[LAK] Ga6AlInAs7Sb in Cm, ε_[001] = -0.5%, uniaxial: mean electron effective mass = 0.09 m_e
[r2SCAN] Mg-Ag-In compound Mg2AgIn in P4/mmm: formation energy = -0.2 eV/atom
[r2SCAN] Sr6Sn2N in P-3m1: elastic constant (C11) = 71.2 GPa, elastic constant (C12) = 13.4 GPa, elastic constant (C13) = 11.8 GPa, elastic constant (C33) = 62.1 GPa, elastic constant (C44) = 12.6 GPa, elastic constant (C14) = 0.9 GPa
[HSE06] δ′-strontium metasilicate in P2_1/c, interstitial H atom: transition level above valence band (+1/-1) = 4.42 eV, transition level below conduction band (+1/-1) = 2.09 eV
[PBEsol] strontium nickel tantalum oxide (Sr2NiTaO6) in Fm-3m: volume = 12 Å³/atom
[r2SCAN] zirconium tantalum nitride (Zr3TaN2) in Cmcm, (011) face: surface energy = 2.1 J/m2
[r2SCAN] Ca-Pt-Zn compound Ca3Pt7Zn2 in R-3m: resistivity times mean free path along worst axis = 32.9 ×10⁻¹⁶ Ω m²
[r2SCAN + SOC] Bi2Al4O9 in Pbam, electrons: Seebeck coefficient at 300 K (doping 1e+18 per cm³) = -449 μV/K, Seebeck coefficient at 300 K (doping 1e+19 per cm³) = -255 μV/K, Seebeck coefficient at 300 K (doping 1e+20 per cm³) = -95 μV/K, Seebeck coefficient at 300 K (doping 1e+21 per cm³) = -30 μV/K
[r2SCAN] Ir3InGa2 in P4/mmm: formation energy = -0.4 eV/atom
[r2SCAN] Co-Ni-Cu compound CoNi4Cu3 in P1: density of states within about 0.4 eV of the Fermi level = 0.873 states/eV per atom, spin polarisation near the Fermi level = -62.84 %, largest spin moment on one atom = 1.938 μB
[TPSS] HgGeBiSb in P-4, 2/2 superlattice (remark: doubtful: it includes the strain energy of another functional's geometry): formation energy = 0.2 eV/atom
[r2SCAN] Fe-Ni-Rh compound FeNi6Rh2 in C2/m: field gradient Vzz (Fe) = 3.21 ×10²¹ V/m², field gradient's asymmetry (Fe) = 0.34, field gradient Vzz (Rh) = -1.62 ×10²¹ V/m², field gradient's asymmetry (Rh) = 0.07